DFT results

| Compound | Symmetry | Case | Method | Remark | Result | lab value |
|---|---|---|---|---|---|---|
| cubic MgZrIrIn | F4̄3m, No. 216 | V_Ir | r2SCAN with HSE06 band edges | - | unpaired electron count at charge +1 0.00; unpaired electron count at charge 0 1; unpaired electron count at charge -1 0.00 | - |
| monoclinic Sr₂AcSbO₆ | P2₁/c, No. 14 | - | r²SCAN | - | effective mass of holes along c* 1.1 m_0; effective mass of holes in the a direction 4.1 m_0; mh* (∥ b) 4.8 m_0 | - |
| trigonal Ta₃SBr₆Cl | P3m1, No. 156 | - | r2SCAN+rVV10 | - | in-plane (ab) hole effective mass 6.7 m_0; effective hole mass along the crystallographic c axis 8.6 m_0 | - |
| rhombohedral Bi₂TeI | R3̄m, No. 166 | - | r2SCAN+rVV10 shifted to the HSE06 gap | - | calculated blueshift of the absorption onset from the bandgap 0.10 eV; direct absorption onset at α = 10 μm⁻¹ 0.89 eV; α_dir(589 nm) 26 per μm; ideal solar cell efficiency η (thickness L = 0.5 μm, direct absorption) 2.8 % | - |
| wurtzite beryllium monoxide | - | S_O, growth conditions most conducive to defect formation | r2SCAN with HSE06 band edges | further charges may be stable | defect formation energy at the valence band maximum (q = +3) -0.58 eV; defect formation energy at the valence band maximum (q = +2) 0.04 eV; defect formation energy at the valence band maximum (q = +1) 1.43 eV; defect formation energy at the valence band maximum (q = 0) 3.21 eV; defect formation energy at the valence band maximum (q = -1) 12.47 eV; defect formation energy at the valence band maximum (q = -2) 21.41 eV | - |
| monoclinic NaTiBr₄ | P2/m, No. 10 | - | r2SCAN+U+rVV10 | - | volume 28.3 Å3/atom | - |
| tetragonal LiNa₂CuO₂ | I4/mmm, No. 139 | - | SevenNet-l3i5 (machine-learned potential) | - | lowest zone-centre optic mode frequency (negative when imaginary) 140.9 cm^-1 | - |
| monoclinic gallium sesquioxide | - | C_O | HSE06 | - | charge-state transition level (4+/0) referenced to the VBM 2.30 eV; charge-state transition level (4+/0) under the CBM 1.89 eV; charge-state transition level (0/−) referenced to the VBM 3.69 eV; charge-state transition level (0/−) under the CBM 0.49 eV; charge-state transition level (−/2−) referenced to the VBM 3.96 eV; charge-state transition level (−/2−) under the CBM 0.22 eV | - |
| Li3P7 | P212121 | holes | HSE06 + spin-orbit coupling | - | peak relaxation-time-normalized power factor at 300 K 5.9 ×10¹⁰ W/(m K² s); peak relaxation-time-normalized power factor at 600 K 13 ×10¹⁰ W/(m K² s); peak relaxation-time-normalized power factor at 900 K 17 ×10¹⁰ W/(m K² s) | - |
| tetragonal CsRbNpO₄ | I4mm, No. 107 | - | r2SCAN+U | - | energy above the hull (EAH) 5 meV per atom; ρ_calc 6.25 g/cm³ | - |
| Hf3Si | P42/n | - | r2SCAN, for the best-conducting or the mean polarisation | above a zero of ε1 at 1.12 eV that is too damped to count | lowest plasmon energy ħω_p (highest-conductivity or averaged polarization) 18.04 eV | - |
| rhombohedral MgBe₂Zn₂S₅ | R3m, No. 160 | - | GAM | - | effective mass of electrons 0.30 m_0 | - |
| orthorhombic Pt₆Cu₅B | Immm, No. 71 | - | r²SCAN | - | N_5d(EF) of Pt in states/(eV·Pt atom) 0.50; N_3d(EF) of Cu in states/(eV·Cu atom) 0.24; N_2p(EF) of B in states/(eV·B atom) 0.21 | - |
| orthorhombic BaErCuS₃ | Cmcm, No. 63 | evaluated at temperature T = 300 K | r²SCAN | - | wavenumber below which vibrational modes carry 50% of the heat current 58 cm^-1; wavenumber below which vibrational modes carry 90% of the heat current 108 cm^-1 | - |
| trigonal Mg₆RhAu₂ | P3̄m1, No. 164 | - | r²SCAN | - | formation energy from the elements -0.40 eV atom⁻¹ | - |
| LiYF4 | I41/a | - | vdW-DF-cx | - | calculated Eg 8.17 eV | band gap = 10.3 eV (scheelite, single crystal) |
| tetragonal NbAg₄Zn₅ | P4/mmm, No. 123 | - | r²SCAN | - | 400–700 nm absorption cross section per volume of a sphere in water in the small-particle limit 18 μm²/μm³; 700–1350 nm absorption cross section per volume of a sphere in water in the small-particle limit 3.7 μm²/μm³ | - |
| hexagonal LiBC (lithium borocarbide) | P6₃/mmc, No. 194 | - | r²SCAN | - | volume 7.6 Å3/atom | - |
| Ta2CoB2 | Immm | - | r²SCAN | - | real part of the dielectric function at 633 nm 0.50; imaginary dielectric function ε2(633 nm) 18 | - |
| orthorhombic Sr₂TiO₃ | Immm, No. 71 | - | r²SCAN | - | ρ_calc 4.91 g/cm³; energy relative to the most stable decomposition products 23 meV per atom; cohesive energy per atom 5.73 eV atom⁻¹; electronic density of states at the Fermi level N(EF) 0.13 per eV per atom | - |
| triclinic C₂₂H₁₀Cl₄N₂ | P1̄, No. 2 | - | LDA | doubtful | direction-averaged hole mass mh (harmonic mean) 3.673 m_0 | - |
| cubic Cs₂ZnRu(CN)₆ | Fm3̄m, No. 225 | - | r²SCAN | - | energy above the hull (EAH) 0.0 meV per atom; cohesive energy per atom 5.47 eV atom⁻¹; ρ_calc 3.28 g/cm³ | - |
| monoclinic Zr₆Ir₂N | P2₁/c, No. 14 | - | r²SCAN | - | density of states at the Fermi energy including spin-orbit interaction 0.74 per eV per atom; binding energy per atom relative to free atoms (SOC included) 6.58 eV atom⁻¹ | - |
| tetragonal Hf₈Sn(100) surface | I4/mmm, No. 139 | 9.5 Å thick layer | HSE06 | doubtful: it includes the strain energy of another functional's geometry | surface energy σ 2.15 J/m^2 | - |
| tetragonal Mg₂NiF₆ | P4₂/mnm, No. 136 | evaluated at temperature T = 300 K | r2SCAN+U | - | wavenumber below which vibrational modes carry 50% of the heat current 109 cm^-1; wavenumber below which vibrational modes carry 90% of the heat current 255 cm^-1 | - |
| BaSrTi2O6 | P4/mmm | - | PET-MAD-S 1.6 (machine-learned potential) | - | volume 12.3 Å3/atom | - |
| trigonal NaCuSnCl₆ | P3̄1c, No. 163 | - | r2SCAN+rVV10 | - | energy above the hull (EAH) 25 meV per atom; cohesive energy per atom 3.13 eV atom⁻¹; ρ_calc 3.29 g/cm³; formation energy per atom including spin-orbit coupling -1.282 eV atom⁻¹ | - |
| triclinic Sc₂Al₃SiGe | P1̄, No. 2 | (001) biaxial strain, ε = +4.5% | HSE06 | - | calculated Eg 0.00 eV | - |
| triclinic AcTaON₂ | P1, No. 1 | - | r²SCAN | - | distance between the nearest tantalum and nitrogen atoms 1.89 Å; distance between the nearest tantalum and oxygen atoms 2.08 Å; distance between the nearest actinium and oxygen atoms 2.55 Å; distance between the nearest actinium and nitrogen atoms 2.63 Å | - |
| tetragonal Nb₂Rh₉Cu | P4/mmm, No. 123 | - | r²SCAN | - | lightness (L*) 85; CIELAB a* (+ red, − green) 0.00; colour coordinate b* 0.00; CIELAB chroma C* 0.00 | - |
| monoclinic Sc₄BiSe₃ | P2/c, No. 13 | - | LDA | doubtful: it includes the strain energy of another functional's geometry | formation energy from the elements -1.49 eV atom⁻¹ | - |
| triclinic AgSnF₆ | P1̄, No. 2 | - | r2SCAN shifted to the HSE06 gap | - | long-wavelength refractive index 1.58; ion-clamped dielectric constant 2.49; n at 589 nm 1.62; long-wavelength refractive-index anisotropy 0.135; birefringence Δn at 589 nm 0.166; Abbe number (νd) 14 | - |